Q: What does r2SCAN give for Li4CuCl5 (P2/c, No. 13)?
A: The volume of the conventional unit cell (20 atoms) is 355.6 Å³.